Calculated properties

[MACE-MPA-0 (machine-learned potential)] L12 TiPd3: cell volume = 60.50 Å³, number of formula units Z = 1
[DFT-r2SCAN] Pb3Sb4O9 [R3]: unit-cell volume (hexagonal axes) = 1008 Å³, number of atoms in the cell = 48
[DFT-r2SCAN] PbHg7SSe7 [P3m1]: unit cell volume (Z = 1) = 483.4 Å³
[DFT-PBEsol] In3GaSb4 [I2_12_12_1]: unit cell volume (32 atoms) = 1057 Å³
[r²SCAN+rVV10] Bi23MoAs7Te24Se [Cm]: conventional cell volume (112 atoms) = 3732 Å³
[PET-OMat-S (machine-learned potential)] GeSn11 [P31m]: cell volume V (Z = 1) = 428.0 Å³
[rSCAN] TaRhCo [P63/mmc]: unit cell volume (Z = 2) = 82.03 Å³
[WC] LiAg2PCl6 [R3]: cell volume V (hexagonal axes, Z = 3) = 887.8 Å³
[DFT (LDA)] Pb3Si5 [R3m]: cell volume V (hexagonal axes) = 610.3 Å³, number of formula units Z = 3, volume per atom = 25.43 Å³
[PET-OMat-S (machine-learned potential)] Cd2SSe [R3m]: conventional cell volume (hexagonal axes) = 335.7 Å³, number of formula units Z = 3, volume per atom = 27.98 Å³
[DFT-r2SCAN] LiYSSe [R3m]: conventional cell volume (hexagonal axes, 12 atoms) = 261.4 Å³
[DFT-r2SCAN] ZrTiSi4 [Amm2]: unit-cell volume = 185.8 Å³, number of formula units Z = 2
[DFT-r2SCAN] natisite-type Li2TiGeO5: volume of the conventional unit cell = 193.1 Å³, number of atoms in the cell = 18
[PET-OMAD-S+D3(BJ) (machine-learned potential)] SrMg2P2 [P-3m1]: cell volume V = 109.0 Å³, number of atoms in the cell = 5
[DFT-PBEsol] Mg2Zr3N5 [I4/mmm]: volume of the conventional unit cell = 226.4 Å³, number of formula units Z = 2
[DFT-r2SCAN] zircon-type samarium orthovanadate: cell volume V (Z = 4) = 336.7 Å³, volume per atom = 14.03 Å³
[MACE-MPA-0 (machine-learned potential)] Ga2AlP3 [Cc]: conventional cell volume = 503.0 Å³, number of formula units Z = 4
[DFT (LDA)] MgYAlGe2 [P3m1]: unit cell volume = 103.8 Å³, number of formula units Z = 1, volume per atom = 20.77 Å³
[DFT-r2SCAN] ThFe4Al8 [I4/mmm]: cell volume V (26 atoms) = 391.6 Å³
[DFT-r2SCAN] RbSr2AsI2 [P-6m2]: unit-cell volume (Z = 1) = 239.2 Å³
[DFT-HSE06] MgZnO2 [R-3m]: unit-cell volume (hexagonal axes) = 114.1 Å³, number of formula units Z = 3
[DFT-PBEsol] Ge6Se2Te3S [C2]: unit cell volume = 571.1 Å³, number of atoms in the cell = 24, volume per atom = 23.79 Å³
[PET-OMat-S (machine-learned potential)] MnCoPt3Pd3 [P-4m2]: unit cell volume (Z = 1) = 118.4 Å³
[PBE+U] Pb3Zr2HfO9 [Amm2]: unit cell volume (Z = 2) = 446.4 Å³